Calculated properties

RbKPdSe2 (Imm2) / r2SCAN+rVV10 / a-axis hole mass mh,a: 0.74 m_0 / b-axis hole mass mh,b: 2.3 m_0 / m*h,∥c: 27 m_0
MgCdSe2 (P-4m2), hole carriers / r2SCAN + SOC / peak thermoelectric power factor per relaxation time at 300 K: 9.0 ×10¹⁰ W/(m K² s) / peak thermoelectric power factor per relaxation time at 600 K: 31 ×10¹⁰ W/(m K² s) / peak thermoelectric power factor per relaxation time at 900 K: 57 ×10¹⁰ W/(m K² s)
Nb2GaC MAX phase (P6_3/mmc), T/K = 300 / r²SCAN / median mean free path (MFP) of heat-conducting phonons: 38 nm / median group velocity of heat-carrying phonons: 3.2 km/s / median relaxation time τ of the heat carriers: 13 ps
KTlOsF6 (C2) / r²SCAN / atomic volume: 19.8 Å3/atom
zircon-type ScVO4, C at the O position (C_O), 1 out of 24 / r²SCAN / substitutional energy: 8.20 eV
PdPtIn2 (P4/mmm) / r²SCAN / ρλ product along the least favorable axis: 10.7 ×10⁻¹⁶ Ω m²
Mg2NiSbO6 (P21/m) / r2SCAN+U / K0: 163 GPa
Na2Ti3Cl8 (C2/m), T/K = 300 / r2SCAN+U / single-grain lattice thermal conductivity κl (a axis, 100 nm grain): 1.6 W/(m·K) / lattice thermal conductivity along the b axis within a single 100 nm grain: 1.6 W/(m·K) / κL along c in a single 100 nm grain: 1.2 W/(m·K)